First-principles data

At the PET-MAD-S 1.6 (machine-learned potential) level, La2SbO2 in I4/mmm shows a unit cell volume (10 atoms) of 227.8 Å³.
At the DFT (PBE) level, Ru3Ni in Pmmm shows a unit cell volume of 52.81 Å³ and a number of atoms in the cell of 4.
At the MACE-MPA-0 (machine-learned potential) level, Sb2O3 in Pccn shows a unit cell volume of 376.7 Å³ and a number of atoms in the cell of 20.
At the r2SCAN+rVV10 level, V2Au3P3 in C2/m shows a cell volume V (Z = 20) of 2411 Å³.
According to DFT (PBEsol), Tl2HSBr in P4mm has a unit cell volume (Z = 1) of 123.8 Å³.
At the DFT (PBEsol) level, Cs2ScInTe4 in C2 shows a cell volume of 671.1 Å³, a number of formula units Z of 2 and a volume per atom of 41.94 Å³.
At the PET-OMAD-S (machine-learned potential) level, LiTiPdTl in F-43m shows a cell volume V (Z = 4) of 255.2 Å³.
At the vdW-DF-C09 level, Cs2MgI2Br2 in I4/mmm shows a volume of the conventional unit cell (Z = 2) of 543.1 Å³.
According to r2SCAN+D3, ZrI3 in P63/mcm has a unit cell volume (8 atoms) of 306.3 Å³.
At the DFT (PBE) level, NaNiRuB2 in F222 shows a cell volume V (40 atoms) of 535.6 Å³.
According to DFT (PBE), CaCuO2 in P4/mmm has a unit cell volume (4 atoms) of 48.50 Å³.
At the DFT (PBEsol) level, Ga3NSb2 in Pmm2 shows a volume of the unit cell (12 atoms) of 258.6 Å³ and a volume per atom of 21.55 Å³.
According to DFT-LDA, BaSrZn6In in P3m1 has a cell volume of 180.6 Å³ and a number of atoms in the cell of 9.
At the BEEF-vdW level, CdTl4P4S in R3m shows a volume of the conventional unit cell (hexagonal axes, 30 atoms) of 864.5 Å³.
According to PET-OMat-S (machine-learned potential), Cd3Be2S5 in Imm2 has a conventional cell volume of 414.9 Å³, a number of atoms in the cell of 20 and a volume per atom of 20.74 Å³.
According to HSE06 hybrid DFT, Cu2InBTeSe3 in P1 has a cell volume of 176.6 Å³ and a number of atoms in the cell of 8.
At the DFT (PBE) level, FeB-type TiSi in Pnma shows a volume of the conventional unit cell of 119.8 Å³, a number of atoms in the cell of 8 and a volume per atom of 14.98 Å³.
At the r2SCAN meta-GGA level, Dy2Pd4PbBi in P4/mmm shows a unit cell volume (Z = 1) of 161.3 Å³ and a volume per atom of 20.16 Å³.
At the r2SCAN+SOC level, Ti5Si in Cmmm shows a conventional cell volume (12 atoms) of 193.5 Å³ and a volume per atom of 16.12 Å³.
At the HISS level, wurtzite AlAs in P63mc shows a unit cell volume of 90.64 Å³ and a number of atoms in the cell of 4.
At the r2SCAN+D3(BJ) level, NaSnAs in P63mc shows a unit cell volume (6 atoms) of 159.2 Å³ and a volume per atom of 26.53 Å³.
According to PET-MAD-S 1.6 (machine-learned potential), Zr2Ga in I4/mcm has a conventional cell volume (12 atoms) of 246.9 Å³.
At the r2SCAN+D3(BJ) level, Sc2SeTe in C2/m shows a unit cell volume of 179.1 Å³, a number of formula units Z of 2 and a volume per atom of 22.38 Å³.
According to r2SCAN meta-GGA, Sc3ZnO in Pm-3m has a cell volume of 82.09 Å³ and a number of formula units Z of 1.